Computed values

Within DFT (PBEsol), the magnesium yttrium copper phosphide MgYCuP₂ (P3m1, no. 156) is found to have a mean atomic volume of 18.4 Å^3/atom.